| crystal | symmetry | method | Pugh's ductility index (B/G) | longitudinal sound velocity [km s⁻¹] | shear-wave speed cs [km s⁻¹] | average elastic wave velocity vm [km s⁻¹] | Debye temperature θD [K] | κph,min [W/m·K] |
|---|---|---|---|---|---|---|---|---|
| Ag2PdCr2S6 | C2/m | r2SCAN | 2.88 | 3.77 | 1.84 | 2.06 | 225 | 0.55 |